DFT results

When Al8As7N in F-43m is calculated with r2SCAN, the volume of the unit cell is 1338 Å³, the number of atoms in the cell is 64 and the volume per atom is 20.91 Å³.